Within hybrid DFT (HSE06), alpha-P3N5 (C2/c) is found to have a unit cell volume of 393.6 Å³ and a number of atoms in the cell of 32.